At the DFT (r2SCAN) level, the Sr-Mg-Ag-Zn compound SrMg₄AgZn₂ in R-3m, rhombohedral shows a silver 4d occupation number per atom of 9.9, a centroid of the occupied Ag 4d PDOS (EF = 0) of -5.57 eV, a zinc 3d occupation number per atom of 10 and a centroid of the occupied Zn 3d PDOS (EF = 0) of -7.36 eV.